Compound  Symmetry  Method  Result
4H-zinc sulfide  P6_3mc  CHGNet 0.3.0+D3(BJ) (machine-learned potential)  cell volume V (8 atoms) 156.4 Å³; volume per atom 19.55 Å³
Li2SO4·H2O  P2_1  BEEF-vdW  cell volume V (20 atoms) 217.6 Å³